DFT results

1. Pd4Cu3Al2 (P-3m1): r²SCAN resistivity times mean free path along worst axis 30.2 ×10⁻¹⁶ Ω m²
2. Ba2Mg6In3 (P-62m): r²SCAN resistivity times mean free path along worst axis 39.6 ×10⁻¹⁶ Ω m²
3. SrCu3S3 (R-3): r²SCAN resistivity times mean free path along worst axis 83.3 ×10⁻¹⁶ Ω m²
4. Y2Ir12Si7 (P-3): r²SCAN resistivity times mean free path along worst axis 53.5 ×10⁻¹⁶ Ω m²
5. RhIr5Al6 (Cmmm): r²SCAN resistivity times mean free path along worst axis 24.8 ×10⁻¹⁶ Ω m²
6. Sm2Ru3Si5 (P4/mnc): r²SCAN resistivity times mean free path along worst axis 64.0 ×10⁻¹⁶ Ω m²
7. Ca2Ge3Ir4Si (P-4m2, no. 115): r²SCAN resistivity times mean free path along worst axis 52.1 ×10⁻¹⁶ Ω m²
8. HfMo2Mn9 (Cm): r²SCAN resistivity times mean free path along worst axis 40.8 ×10⁻¹⁶ Ω m², spin polarisation of current -13 %
9. Al3SnY4 (Pmm2, no. 25): r²SCAN resistivity times mean free path along worst axis 60.7 ×10⁻¹⁶ Ω m², spin polarisation of current 32 %
10. Gd3O10Os2 (P-1, no. 2): r²SCAN resistivity times mean free path along worst axis 257 ×10⁻¹⁶ Ω m²
11. AuMnTe4 (P2/m, no. 10): r²SCAN+rVV10 resistivity times mean free path along worst axis 37.1 ×10⁻¹⁶ Ω m², spin polarisation of current 83 %
12. Sr2Cu4InGe3 (P-4m2): r²SCAN resistivity times mean free path along worst axis 18.1 ×10⁻¹⁶ Ω m²
13. LiO4Ru (Cmcm, no. 63): r²SCAN resistivity times mean free path along worst axis 71.0 ×10⁻¹⁶ Ω m², spin polarisation of current 100 %
14. Au6CaGe2 (P4/mmm, no. 123): r²SCAN resistivity times mean free path along worst axis 16.5 ×10⁻¹⁶ Ω m²
15. AuRh2Sn2 (P4/mbm, no. 127): r²SCAN resistivity times mean free path along worst axis 19.3 ×10⁻¹⁶ Ω m²
16. Al3Ti2V (Cmmm, no. 65): r²SCAN resistivity times mean free path along worst axis 23.0 ×10⁻¹⁶ Ω m²